Task: estimate the r2SCAN + SOC result for CaNi₁₂ [I4/mmm, No. 139].
Answer: magnetic anisotropy constant 0.37 MJ/m³, magnetic anisotropy energy 0.030 meV per magnetic atom, magnetic anisotropy field 1.6 T, magnetic hardness parameter 1.15, bound on the energy product 69 kJ/m³ and spin magnetisation 0.59 T

Q: What does r2SCAN+rVV10 give for C14H10CuN6O4 [Cc]?
A: The gap slope with pressure is -18.0 meV/GPa, the theoretical gap slope with log volume is 0.37 eV, the theoretical least direct gap slope with log volume is 0.37 eV and the hydrostatic bulk modulus is 20.4 GPa.

Q: What does DFT (r2SCAN) give for La₂RhSi [P2₁/m, No. 11]?
A: The elastic constant (C11) is 118 GPa, the elastic constant (C12) is 54.0 GPa, the elastic constant (C13) is 65.1 GPa, the elastic constant (C22) is 103 GPa, the elastic constant (C23) is 44.1 GPa and the elastic constant (C33) is 96.2 GPa.

Task: estimate the r2SCAN+rVV10 result for AgCu₂SbTe₄(121) [I-4, No. 82].
Answer: surface energy 0.4 J/m2

Task: estimate the DFT (r2SCAN) result for Sr₂NiPtAl₄ [Amm2, No. 38].
Answer: reflectance (450 nm) 40 %, reflectance (550 nm) 43 %, reflectance (633 nm) 53 % and reflectance (650 nm) 55 %

Task: estimate the r2SCANh result for Cd₁₆InGe₈Si₈P₃₁ [P1, No. 1].
Answer: theoretical band gap 0.8 eV

Q: What does r2SCAN+rVV10 give for vacancy-ordered double perovskite Cs2TeCl6 [Fm-3m]?
A: The rms displacement along one axis at 0 K (Cs) is 0.051 Å, the rms displacement along one axis at 0 K (Te) is 0.041 Å and the rms displacement along one axis at 0 K (Cl) is 0.067 Å.

Task: estimate the DFT (r2SCAN) result for Y₂CoIn₈ [P4/mmm, No. 123].
Answer: bulk modulus 68 GPa

Q: What does MACE-MPA-0 (machine-learned potential) give for SrPbS2O8 [P-3m1]?
A: The energy of formation is -2.0 eV/atom.

Task: estimate the r2SCAN+rVV10 with HSE06 band edges result for the N_Se defect in ordered ZnTe₀.₂₅Se₀.₇₅ [P-43m, No. 215] (growth conditions most conducive to defect formation).
Answer: formation energy with Fermi level in mid gap 1.56 eV

Q: What does r2SCAN+U give for SrMnO₃(110) [C222₁, No. 20] (Sr-terminated, with O beneath)?
A: The moment within spheres of topmost atoms (Mn) is 2.44 μB.

Q: What does DFT (r2SCAN) give for the Bᵢ[0] defect in Hf₅Te₈ [C2/m, No. 12] (supercell size: 26 atoms)?
A: The largest shift of a host atom is 0.328 Å.

Q: What does DFT (r2SCAN) give for BaAuGa₃ [I4mm, No. 107]?
A: The reflectance (450 nm) is 51 %, the reflectance (550 nm) is 55 %, the reflectance (633 nm) is 64 % and the reflectance (650 nm) is 66 %.

Q: What does r2SCAN+rVV10 give for a-SiO₁.₅₈N₀.₂₈ (remark: a learned potential made the glass; this method failed its lab check; its conductivities tend to be low)?
A: The Allen-Feldman thermal conductivity (600 K) is 1.22 W/(m K).

Task: estimate the PET-MAD-S 1.6 (machine-learned potential) result for BeZnS₂ [Pmn2₁, No. 31].
Answer: elastic Debye temperature 485.1 K

Task: estimate the DFT (r2SCAN) result for CaNbB₄ [P6/mmm, No. 191].
Answer: energy of formation -0.6 eV/atom

Q: What does r2SCAN+rVV10 give for La₂Ru₂I [P6₃/mmc, No. 194]?
A: The wavelength (dip in reflectance) is 580 nm and the reflectance (dip in reflectance) is 43 %.

Q: What does r2SCAN+U give for NiZrTeO₆ [P-31c, No. 163]?
A: The quadrupole coupling size (Zr) is 46.4 MHz, the highest NQR line (Zr) is 13.9 MHz, the field gradient Vzz (Te) is 2.40 ×10²¹ V/m², the field gradient's asymmetry (Te) is 0.00, the field gradient Vzz (O) is 11.0 ×10²¹ V/m² and the field gradient's asymmetry (O) is 0.49.

Task: estimate the r2SCAN+rVV10 result for Ag₃TaSe₃S [R3m, No. 160].
Answer: electron mass (in the ab plane) 0.95 m_e and electron mass (along c) 0.78 m_e

Task: estimate the DFT (r2SCAN) result for SmRu₂B₂ [Fddd, No. 70].
Answer: energy of formation -0.6 eV/atom

Task: estimate the DFT (r2SCAN) result for Ba₃GeO₅(101) [I4/mcm, No. 140] (terminated by a half-occupied layer of O, with O and Ba beneath, from the bulk band edges).
Answer: surface ionization energy 4.3 eV

Task: estimate the MACE-MPA-0 (machine-learned potential) result for BaNi₂Si₂N [I4/mmm, No. 139].
Answer: elastic constant C44 56.07 GPa, Poisson's ratio (Hill average) 0.268, longitudinal speed of sound in a polycrystal 5.445 km/s, transverse speed of sound in a polycrystal 3.067 km/s and elastic Debye temperature 402.9 K

Q: What does PBE0 give for BSi2As [I-42d] (-0.75% biaxial strain in the (001) plane) (remark: doubtful)?
A: The theoretical smallest direct gap is 1.274 eV.

Task: estimate the RPBE result for the (110) surface of Ni3RhSi4 [P21/m] (no spin).
Answer: surface energy 1.5 J/m2

Task: estimate the DFT (r2SCAN) result for the Ti_Hf[0] defect in ordered Hf₀.₅Ti₁.₅C [P-3m1, No. 164] (relative to the pure elements, supercell of 36 atoms).
Answer: defect formation energy 0.1 eV

Task: estimate the DFT (r2SCAN) result for Sc₆Ru₂Al [Immm, No. 71].
Answer: unscreened plasma energy of free electrons 1.66 eV, lowest plasmon 12.62 eV, plasmonic quality −ε1/ε2 at 633 nm 0.11, sunlight absorbed by an opaque piece 41 %, daylight through a 10 nm film 23 % and width of hyperbolic range 0.00 eV

Task: estimate the r2SCAN+D4 result for CdAsO₂Cl [P2₁/m, No. 11].
Answer: theoretical smallest direct gap 3.290 eV

Task: estimate the the study of a defect (r2SCAN, against HSE06's band edges) result for the Clᵢ defect in Sr₂Zr₇O₁₆ [R-3, No. 148].
Answer: defect's formation energy in mid-gap, under the growth that favours it 3.74 eV and interstitial's formation energy in mid-gap, from its element 2.31 eV

Task: estimate the DFT (PBEsol) result for Mo₃RuIrPt [Amm2, No. 38] (uniaxial ε_[001] = +2.4%, ε_⊥ = 0) (remark: doubtful).
Answer: energy relative to the unstrained cell 11.82 meV/atom

Task: estimate the hybrid DFT (HSE06) result for the Cl_N defect in a-Si₄₀N₄₀O₂₀ (site average) (remark: this method missed its lab check in oxides; a learned potential made the glass; only 3 of 6 sites gave a value).
Answer: vertical level above valence band (charge -1 to 0) 1.64 eV and vertical level below conduction band (charge -1 to 0) 2.94 eV

Q: What does DFT (r2SCAN) give for SrMg₃Ir [Pm-3m, No. 221]?
A: The permittivity at 633 nm (ε1) is 7.6 and the permittivity at 633 nm (ε2) is 10.

Q: What does DFT (r2SCAN) give for SrMg₂N₂ [P-3m1, No. 164] (T = 300 K)?
A: The lattice thermal conductivity (a) is 12 W/(m K), the lattice thermal conductivity (b) is 12 W/(m K) and the lattice thermal conductivity (c) is 8.0 W/(m K).